| Crystal | Space group | Case | Method | Remark | Result |
|---|---|---|---|---|---|
| BaB5O7F3 | Cmc21 | at 300 K | r²SCAN | - | κ_lat 1.1 W m-1 K-1; monoisotopic lattice thermal conductivity 1.2 W m-1 K-1; κph with boundary scattering for 100 nm grains 1.1 W m-1 K-1; lattice thermal diffusivity 0.58 mm²/s; volumetric heat capacity at constant volume 1.95 MJ/(m³ K); anharmonic phonon linewidth as a percentage of phonon frequency (weighted by heat capacity) 5.5 |
| TiCr5Ga2 | P-4m2 | at 600 K | r²SCAN | metallic, and in good metals electrons carry most of the heat; the lattice part leaves out scattering by electrons, so may be too high | κ_lat 5.8 W m-1 K-1; monoisotopic lattice thermal conductivity 5.9 W m-1 K-1; κph with boundary scattering for 100 nm grains 5.0 W m-1 K-1; lattice thermal diffusivity 2.0 mm²/s; volumetric heat capacity at constant volume 2.82 MJ/(m³ K); anharmonic phonon linewidth as a percentage of phonon frequency (weighted by heat capacity) 0.97 |
| As1 Bi1 O1 Sr4 | I4mm | T = 300 K | r2SCAN+rVV10 | - | phonon thermal conductivity along the a axis 2.1 W m-1 K-1; κ_lat (b axis) 2.1 W m-1 K-1; κph ∥ c 1.5 W m-1 K-1 |
| Na3BeAlSi2O8 | P21212 | at 600 K | r²SCAN | - | κ_lat 2.5 W m-1 K-1; monoisotopic lattice thermal conductivity 2.5 W m-1 K-1; κph with boundary scattering for 100 nm grains 2.2 W m-1 K-1; lattice thermal diffusivity 0.83 mm²/s; volumetric heat capacity at constant volume 3.05 MJ/(m³ K); anharmonic phonon linewidth as a percentage of phonon frequency (weighted by heat capacity) 5.5 |
| B1 La3 S6 | Cmc2_1 | T = 300 K | r²SCAN | - | κ_lat 2.3 W m-1 K-1; monoisotopic lattice thermal conductivity 2.3 W m-1 K-1; κph with boundary scattering for 100 nm grains 1.5 W m-1 K-1; lattice thermal diffusivity 1.6 mm²/s; volumetric heat capacity at constant volume 1.49 MJ/(m³ K); anharmonic phonon linewidth as a percentage of phonon frequency (weighted by heat capacity) 1.9 |
| O4 Pt1 Zn2 | P4_322 | T = 300 K | r²SCAN | - | phonon thermal conductivity along the a axis 19 W m-1 K-1; κ_lat (b axis) 19 W m-1 K-1; κph ∥ c 22 W m-1 K-1 |
| InP4N7 | Pmn21 | at 600 K | r²SCAN | - | κ_lat 3.7 W m-1 K-1; monoisotopic lattice thermal conductivity 3.7 W m-1 K-1; κph with boundary scattering for 100 nm grains 3.5 W m-1 K-1; lattice thermal diffusivity 1.3 mm²/s; volumetric heat capacity at constant volume 2.89 MJ/(m³ K); anharmonic phonon linewidth as a percentage of phonon frequency (weighted by heat capacity) 2.3 |
| O4 Pb1 Zr1 | I4_1md | T = 600 K | r²SCAN | - | phonon thermal conductivity along the a axis 4.7 W m-1 K-1; κ_lat (b axis) 4.7 W m-1 K-1; κph ∥ c 5.3 W m-1 K-1 |
| Co1 O7 P2 Sr1 | P2_1/c | T = 600 K | r2SCAN+U | - | κ_lat 1.5 W m-1 K-1; monoisotopic lattice thermal conductivity 1.5 W m-1 K-1; κph with boundary scattering for 100 nm grains 1.3 W m-1 K-1; lattice thermal diffusivity 0.53 mm²/s; volumetric heat capacity at constant volume 2.83 MJ/(m³ K); anharmonic phonon linewidth as a percentage of phonon frequency (weighted by heat capacity) 4.4 |
| Ca1 Fe3 O13 P3 | P2_1/m | T = 600 K | r2SCAN+U | - | phonon thermal conductivity along the a axis 1.3 W m-1 K-1; κ_lat (b axis) 2.4 W m-1 K-1; κph ∥ c 1.3 W m-1 K-1 |
| Ge1 Ni1 Se3 | C2/m | T = 300 K | r2SCAN+rVV10 | - | phonon thermal conductivity along the a axis 1.0 W m-1 K-1; κ_lat (b axis) 21 W m-1 K-1; κph ∥ c 1.0 W m-1 K-1 |
| aluminum niobate (AlNbO4) | Pbcn | T = 600 K | r²SCAN | - | κ_lat 3.5 W m-1 K-1; monoisotopic lattice thermal conductivity 3.5 W m-1 K-1; κph with boundary scattering for 100 nm grains 3.3 W m-1 K-1; lattice thermal diffusivity 0.94 mm²/s; volumetric heat capacity at constant volume 3.74 MJ/(m³ K); anharmonic phonon linewidth as a percentage of phonon frequency (weighted by heat capacity) 4.9 |
| Tm(OH)2Cl | P21/m | at 300 K | r2SCAN+rVV10 | - | phonon thermal conductivity along the a axis 5.2 W m-1 K-1; κ_lat (b axis) 8.5 W m-1 K-1; κph ∥ c 3.2 W m-1 K-1 |
| O6 Ta3 Ti1 | R-3 | T = 300 K | r2SCAN+U | - | phonon thermal conductivity along the a axis 10 W m-1 K-1; κ_lat (b axis) 10 W m-1 K-1; κph ∥ c 13 W m-1 K-1 |
| O6 Ru2 Sr1 | P-31m | T = 600 K | r²SCAN | - | phonon thermal conductivity along the a axis 4.3 W m-1 K-1; κ_lat (b axis) 4.3 W m-1 K-1; κph ∥ c 1.9 W m-1 K-1 |
| iridium diphosphide (IrP2) | P2_1/c | T = 600 K | r²SCAN | - | phonon thermal conductivity along the a axis 22 W m-1 K-1; κ_lat (b axis) 24 W m-1 K-1; κph ∥ c 25 W m-1 K-1 |